Computed values

Stillinger-Weber (force field) run on CdZn₂SeTe₂ (I-4m2) finished: shear modulus (Hill average) = 23.84 GPa, Young's modulus (Hill average) = 62.62 GPa, elastic constant C11 = 81.69 GPa, elastic constant C12 = 36.18 GPa, elastic constant C13 = 45.97 GPa, elastic constant C33 = 84.58 GPa
r²SCAN+rVV10 run on gallium aluminum sulfide (GaAlS₃) (Cmc2₁) finished: mean Bader charge (Ga) = 1.32 e, mean Bader charge (Al) = 2.36 e, mean Bader charge (S) = -1.22 e
r²SCAN + SOC run on intermetallic FeIr (Pm-3m) finished: magnetic anisotropy constant = 0.0042 MJ/m³, magnetic anisotropy energy = 0.0007 meV per magnetic atom
PBEsol run on barium niobium oxide (Ba₄Nb₂₅O₄₀) (P2/m), wavelength: 633, thickness: 10 finished: least plasma energy over polarisations = 1.46 eV, ratio of the second-greatest to the greatest of the three principal plasma energies = 0.86, reflectance at 633 nm = 39 %, plasmonic quality −ε1/ε2 at 633 nm = 0.00, lightness L* = 69, redness a* = -4
r²SCAN run on Ba₃ZnB₅O₁₀(PO₄) (Pmn2₁) (remark: signs depend on the cell's orientation) finished: electrons' part of the Pockels coefficient (r51) = -0.50 pm/V, electrons' part of the Pockels coefficient (r13) = -0.48 pm/V, electrons' part of the Pockels coefficient (r42) = 0.21 pm/V, electrons' part of the Pockels coefficient (r33) = 0.24 pm/V, electrons' part of the Pockels coefficient (r23) = 0.20 pm/V
r²SCAN run on RbGa₃(SeO₃)₂F₆ (P6₃mc), at T = 300 K finished: lattice thermal conductivity within one 100 nm grain (a) = 1.6 W/(m K), lattice thermal conductivity within one 100 nm grain (b) = 1.6 W/(m K), lattice thermal conductivity within one 100 nm grain (c) = 0.60 W/(m K)
r²SCAN + SOC run on BaSn2O3 (C2/c) finished: undoped Seebeck coefficient (best conducting, 900 K) = 502 μV/K, undoped Seebeck coefficient (second, 900 K) = -628 μV/K, undoped Seebeck coefficient (third, 900 K) = -164 μV/K
r²SCAN run on AgZn2InS4 (I-42m), at 300 K finished: lattice thermal conductivity (a) = 3.7 W/(m K), lattice thermal conductivity (b) = 3.7 W/(m K), lattice thermal conductivity (c) = 3.3 W/(m K)
r²SCAN+rVV10 run on zinc indium tin antimonide (ZnIn₂SnSb₄) (I-42m), (211) facet finished: surface energy = 0.6 J/m2
r²SCAN run on U₂O₂Te (I4/mmm) finished: volume = 20 Å³/atom
r²SCAN+rVV10 run on cesium bismuth chloride (Cs₃BiCl₆) (C2/c) finished: energy above hull = 0.0 meV/atom, cohesive energy = 3.25 eV/atom, density = 3.88 g/cm³, formation energy with spin-orbit coupling = -1.933 eV/atom; vs observed: density = 3.64 g/cm³ (298 K)
r²SCAN+U run on cobalt manganese oxide (CoMn₃O₈) (P6₃mc) finished: electron density of states mass = 6.7 m_e, effective density of conduction states at 300 K = 4.3e+20 per cm³, distance to the next conduction band of its spin = 0.03 eV, distance to the conduction bottom of the other spin = 0.45 eV, hole mass = 6.5 m_e, hole density of states mass = 8.0 m_e